First-principles data

r2SCAN + spin-orbit coupling predicts that holes in strontium triarsenide [C2/m] (remark: The undoped crystal's own electrons and holes change the coefficient by 10 μV/K or more up to 10²⁰ per cm³ at 300 K, up to 10²⁰ at 600 K and up to 10²⁰ at 900 K, and the second set's often at heavier doping and lower temperature too. Those values, of which some even have their sign reversed, hang on the overlap, and on giving electrons and holes the same relaxation time. r2SCAN can close a real gap) has a thermopower at 900 K for a doping level of 1e+18 cm⁻³ of -7 uV/K, a thermopower at 900 K for a doping level of 1e+19 cm⁻³ of -5 uV/K, a thermopower at 900 K for a doping level of 1e+20 cm⁻³ of 17 uV/K and a thermopower at 900 K for a doping level of 1e+21 cm⁻³ of 35 uV/K.